DFT results

Within r2SCAN and r2SCAN+rVV10, HgP2 [#160] (remark: signs depend on the cell's orientation) is found to have a r22^el of 2.78 pm/V, a r51^el of -2.91 pm/V, a r33^el of 1.72 pm/V and a r13^el of -1.64 pm/V.
Within r2SCAN+D4, CaCdZn2S4 [Amm2] (+0.75% uniaxial strain along [100]) is found to have a mean clamped-ion dielectric constant of 5.012 and a zero-frequency electronic refractive index (directional average) of 2.239.
Within r²SCAN, SrLaAu4Sn4 [#129] (2 + 2 superlattice) is found to have an electronic density of states near the Fermi level (within about 0.4 eV) of 0.378 states/eV per atom.
CaLa4Te5 [I4/m] was studied in r2SCAN+rVV10, where its interband part of Im ε(ω) at a photon energy of 3 eV equals 2.0 and its interband part of Im ε(ω) at a photon energy of 5 eV equals 9.7.
LiMgGe [#59] was studied in r²SCAN, where its mean atomic volume equals 17.4 Å3/atom.
The (001) surface plane of GeSiO4 [#14] (7.0 Å film) was studied in AM05, where its calculated bandgap equals 2.91 eV.
RuCo6 [C2/m] (-0.5% biaxial strain in the (100) plane) was studied in PBEsol+DMFT, where its largest screened d-shell local moment in the paramagnetic phase equals 0.567 μ_B, its largest instantaneous d-shell magnetic moment equals 1.575 μ_B and its quasiparticle mass renormalization equals 1.849.
Within HSE, NaNb3O8 [#206] is found to have a calculated direct gap Eg^dir of 3.96 eV, a calculated band-gap energy (incl. SOC) of 3.83 eV, a theoretical density of 5.58 g cm⁻³ and an energy relative to competing phases of 220 meV per atom.